First-principles data

1. Pd3In (Pmm2): PBEsol+DMFT electronic heat capacity coefficient γ 2.884 mJ/(mol K²)
2. BaGa2GeSe6 (BGGSe) (P1, #1): r2SCAN, harmonic vibrational entropy at 298 K by r2SCAN 397 J/(mol K), highest phonon at Γ without the LO shift by r2SCAN 291 cm⁻¹, most imaginary phonon (negative, or 0 if there is none) by r2SCAN 0 cm⁻¹, lowest optical phonon at Γ (negative if imaginary) by r2SCAN 44 cm⁻¹, mean phonon frequency by r2SCAN 146 cm⁻¹, zero-point energy by r2SCAN 27.1 meV per atom
3. Sr2AlGe2 (C2/m): DFT (r2SCAN) energy above hull 72 meV/atom, cohesive energy 3.54 eV/atom, states at Fermi level 0.40 per eV per atom, unenhanced Sommerfeld coefficient 4.75 mJ/(mol K²), density 4.25 g/cm³
4. Ce4CmO9 (Imm2, #44): r2SCAN+U states at Fermi level 0.59 per eV per atom, unenhanced Sommerfeld coefficient 1.67 ×10⁻⁴ k_B/K per atom, density 7.63 g/cm³, net moment 8 μB per formula unit, states at Fermi level with spin-orbit coupling 0.63 per eV per atom
5. V-phase Sc2AlSi2: r2SCAN, harmonic, at constant volume harmonic heat capacity at 298 K by r2SCAN 109.0 J/(mol K)
6. Au2 Ba5 Pt2 (Cmce, #64): DFT (r2SCAN) energy above hull 14 meV/atom, cohesive energy 3.93 eV/atom, states at Fermi level 0.46 per eV per atom, unenhanced Sommerfeld coefficient 9.81 mJ/(mol K²), density 8.05 g/cm³, formation energy with spin-orbit coupling -0.743 eV/atom
7. Fe11 Si1 (Cmmm, #65): DFT (r2SCAN) energy above hull 2 meV/atom, cohesive energy 4.75 eV/atom, states at Fermi level 0.63 per eV per atom, unenhanced Sommerfeld coefficient 18.0 mJ/(mol K²), density 7.68 g/cm³
8. Ag2 Al1 Au4 Ba2 (I4/mmm, #139): DFT (r2SCAN) energy above hull 112 meV/atom, cohesive energy 3.51 eV/atom, states at Fermi level 0.33 per eV per atom, unenhanced Sommerfeld coefficient 7.02 mJ/(mol K²), density 9.90 g/cm³, formation energy with spin-orbit coupling -0.479 eV/atom
9. La2 Ni1 Rh1 (Amm2, #38): DFT (r2SCAN) energy above hull 12 meV/atom, cohesive energy 5.02 eV/atom, states at Fermi level 0.58 per eV per atom, unenhanced Sommerfeld coefficient 5.48 mJ/(mol K²), density 7.86 g/cm³
10. Ir2InAl (P4/mmm): DFT (r2SCAN) energy above hull 42 meV/atom, cohesive energy 5.64 eV/atom, states at Fermi level 0.32 per eV per atom, unenhanced Sommerfeld coefficient 3.00 mJ/(mol K²), density 14.46 g/cm³, formation energy with spin-orbit coupling -0.555 eV/atom
11. Sc4CuIn3 (P4/mmm): DFT (r2SCAN) energy above hull 19 meV/atom, cohesive energy 3.88 eV/atom, states at Fermi level 0.63 per eV per atom, unenhanced Sommerfeld coefficient 11.92 mJ/(mol K²), density 5.81 g/cm³
12. melt-quenched amorphous B60C10N30 (density 2.279 g/cm³): r2SCAN+rVV10 (remark: a learned potential made the glass) vibrational entropy at 300 K 0.871 k_B per atom, zero-point energy 138 meV/atom
13. Ga2 La1 Ni1 Ru1 (I-4m2, #119): DFT (r2SCAN) energy above hull 2 meV/atom, cohesive energy 4.66 eV/atom, states at Fermi level 0.40 per eV per atom, unenhanced Sommerfeld coefficient 4.70 mJ/(mol K²), density 8.00 g/cm³
14. Mo1 S4 Se2 Te2 W3 (P3m1, #156): r2SCAN+rVV10 energy above hull 95 meV/atom, cohesive energy 5.09 eV/atom, states at Fermi level 0.06 per eV per atom, unenhanced Sommerfeld coefficient 1.7 mJ/(mol K²), density 8.05 g/cm³, formation energy with spin-orbit coupling -0.574 eV/atom
15. Ir1 La2 Ni3 (R-3m, #166): DFT (r2SCAN) energy above hull 20 meV/atom, cohesive energy 5.25 eV/atom, states at Fermi level 0.71 per eV per atom, unenhanced Sommerfeld coefficient 10.08 mJ/(mol K²), density 10.57 g/cm³, formation energy with spin-orbit coupling -0.421 eV/atom
16. melt-quenched amorphous SiO2-CaO-La2O3 (molar ratio 67.4:22.1:10.5): r2SCAN+rVV10 (remark: a learned potential made the glass) vibrational entropy at 300 K 2.10 k_B per atom, zero-point energy 87.4 meV/atom
17. Mo2 Ni1 (I4/mmm, #139): DFT (r2SCAN) energy above hull 105 meV/atom, cohesive energy 5.22 eV/atom, states at Fermi level 0.79 per eV per atom, unenhanced Sommerfeld coefficient 5.61 mJ/(mol K²), density 10.01 g/cm³
18. Sc3AlN2 (P63/mmc): r2SCAN, harmonic ratio of the lowest phonon gap's upper edge to its lower (1 if there is no gap) by r2SCAN 1.06, zero-point energy by r2SCAN 60.1 meV per atom, vibrational entropy at 298 K by r2SCAN 114.6 J/(mol K)
19. Br2 Ce1 Se2 (C2/m, #12): r2SCAN+rVV10 vibrational entropy (50 K) 44.0 J/(mol K), vibrational entropy (100 K) 100.0 J/(mol K), vibrational entropy (200 K) 174.5 J/(mol K), vibrational entropy (298 K) 221.5 J/(mol K), vibrational entropy (600 K) 307.0 J/(mol K), vibrational entropy (1000 K) 370.5 J/(mol K)
20. Al1 Mg1 Pt2 (P4/mmm, #123): DFT (r2SCAN) lowest optical phonon at the zone centre (negative if imaginary) 86.06 cm⁻¹, mean linear thermal expansion coefficient at 300 K 11.04 10⁻⁶/K, mean Grüneisen parameter at 300 K 2.240, heat capacity at constant pressure at 300 K 94.28 J/(mol K), entropy at 298.15 K 128.40 J/(mol K)
21. rock-salt lead selenide (PbSe) (Fm-3m, #225): PET-OMAD-S (machine-learned potential) mean linear thermal expansion coefficient at 300 K 22.14 10⁻⁶/K, mean Grüneisen parameter at 300 K 2.206, heat capacity at constant pressure at 300 K 51.38 J/(mol K), entropy at 298.15 K 105.36 J/(mol K) [measured: linear thermal expansion coefficient = 20 10⁻⁶/K (NaCl type), Grüneisen parameter = 1.65 (NaCl type), heat capacity = 50.2 J/(mol K), standard entropy = 102.5 J/(mol K) (clausthalite, 298.15 K)]
22. K2 Ni1 S4 V1 (Fddd, #70): r2SCAN+rVV10 vibrational entropy (50 K) 32.8 J/(mol K), vibrational entropy (100 K) 94.4 J/(mol K), vibrational entropy (200 K) 191.2 J/(mol K), vibrational entropy (298 K) 260.0 J/(mol K), vibrational entropy (600 K) 392.0 J/(mol K), vibrational entropy (1000 K) 492.0 J/(mol K)
23. Zr3RhPt2ZnAl2 (Amm2): DFT (r2SCAN) energy above hull 15 meV/atom, cohesive energy 5.71 eV/atom, states at Fermi level 0.59 per eV per atom, unenhanced Sommerfeld coefficient 12.42 mJ/(mol K²), density 9.37 g/cm³, formation energy with spin-orbit coupling -0.992 eV/atom
24. GdCo3B2 (P6/mmm): PBEsol+DMFT electronic heat capacity coefficient γ 8.844 mJ/(mol K²)